PdPtGe₂ (Pmn2₁) | r2SCAN meta-GGA | energy above the ground-state hull 0.0 meV/atom | atomization energy per atom 4.84 eV per atom | DOS at EF 0.26 per eV per atom | bare Sommerfeld coefficient 2.44 mJ/(mol K²) | crystal density 11.38 g/cm³ | formation energy with SOC -0.442 eV per atom
HfNbSnS6 (P312), sheet, 1 layer | PBEsol+DMFT | electronic specific heat coefficient Cel/T 5.121 mJ/(mol K²)
rock-salt LaSe (Fm-3m) | PET-OMAD-S (machine-learned potential) | mean coefficient of linear thermal expansion at room temperature 6.950 ppm/°C | overall Grueneisen parameter (T = 300 K) 1.208 | Cp at room temperature 48.84 J/(mol K) | entropy (298.15 K) 85.50 J/(mol K) [experiment: heat capacity 11.757 cal/(mol K) (298 K), standard entropy 19.4 cal/(mol K) (298 K)]
PtAl₄Si (P4/mmm) | r2SCAN meta-GGA | energy above the ground-state hull 0.0 meV/atom | atomization energy per atom 4.62 eV per atom | DOS at EF 0.24 per eV per atom | bare Sommerfeld coefficient 3.42 mJ/(mol K²) | crystal density 5.27 g/cm³ | formation energy with SOC -0.505 eV per atom